Calculated properties

Task: estimate the GGA-PBEsol result for Hf6 Os1 Te2 in P-62m.
Answer: E_f -0.48 eV atom⁻¹

Q: What does HSE give for La replacing Hg in Cu2 Hg1 S4 Si1 in Pmn2₁ (remark: further charges may be stable)?
A: The (+/0) defect level above the top of the valence band is 1.62 eV and the (+/0) defect level below the bottom of the conduction band is 0.02 eV.

Q: What does r²SCAN give for Cu2 Si2 Ti1 in I4/mmm?
A: The dip position in the reflection spectrum is 520 nm and the R at the reflectance dip is 49 %.

Task: estimate the r2SCAN+rVV10 result for K(O2)F2 in C2/m.
Answer: mass per unit volume 2.27 g cm⁻³

Task: estimate the r2SCAN+rVV10 with HSE06 band edges result for an O vacancy defect in Ge1 Hg2 O4 in Fddd (remark: further charges may be stable).
Answer: E_ZPL (hole capture, initial charge 0) 1.21 eV, lattice reorganization energy λ (h⁺ capture, initial q = 0) 0.77 eV, mean phonon energy ħω for hole capture at q = 0 17 meV and classical hole capture barrier (q = 0) 0.06 eV

Q: What does GFN1-xTB (tight binding) give for ordered AlAs₀.₂₅P₀.₇₅ in Pm-3m?
A: The shear sound speed (polycrystalline) is 3.504 km/s and the elastic Debye temperature θD is 453.6 K.

Q: What does r2SCAN+U give for Cr1 O9 P3 in Cc?
A: The calculated electronic band gap is 3.58 eV.

Task: estimate the r²SCAN result for U2ScNi9 in R3m.
Answer: vF (rms) 0.89 10⁵ m/s, plasma energy along the a direction 1.07 eV, intraband plasma frequency for b-axis polarisation 1.07 eV and unscreened plasma frequency along c 1.02 eV

Q: What does r2SCAN+rVV10 shifted to the HSE06 gap give for C₁₈H₁₄Cl₄CuN₄O₁₀ in P-1?
A: The calculated excess of the optical onset over the energy gap is 0.11 eV, the direct absorption onset at α = 10 μm⁻¹ is 2.86 eV, the optical absorption coefficient for vertical transitions at a wavelength of 589 nm is 0.038 per μm and the theoretical maximum power conversion efficiency of a 0.5 μm thick solar cell from direct absorption is 16.4 %.

Q: What does PET-OMAD-S (machine-learned potential) give for In7 Pt4 Sn1 in P-43m?
A: The Voigt–Reuss–Hill shear modulus is 26.73 GPa, the aggregate Young's modulus Y (VRH) is 73.52 GPa, the highest Γ-point phonon frequency of the simulation cell is 169.6 cm^-1, the energy relative to the composition-weighted average of PtSn₂ and PtIn₂ in their Fm-3m forms is -12.24 meV/atom, the ν_VRH is 0.375 and the longitudinal wave velocity of the polycrystalline aggregate is 3.503 km/s.

Q: What does r²SCAN give for ordered Rb₀.₇₅K₀.₂₅I in Cmmm ((001) plane strained biaxially by -3%)?
A: The softest optical mode frequency at q = 0 (negative if unstable) is 19.74 cm^-1, the mean high-frequency relative permittivity is 2.716 and the direction-averaged n(0) is 1.648.

Q: What does r2SCAN+rVV10 give for P42/mnm CrO2(100) on I4/mmm SnF4(001)?
A: The shortest distance across the interface is 1.89 Å and the potential step due to the interface dipole is -2.81 eV.